Simulation summary

MPB, on r2SCAN with the gap of G0W0 from r2SCAN run on calcite-type AlBO3, gap: G0W0 finished: shortest wavelength with anomalous dispersion in a waveguide = 459 nm